NiPt2Cu in R-3m
functional: r²SCAN
enthalpy of formation: -0.1 eV per atom

InGa3P2Sb2 in P-4m2, biaxially strained by -2% in the (001) plane
functional: r²SCAN
remark: without LO-TO splitting
highest Γ-point phonon frequency: 339 cm⁻¹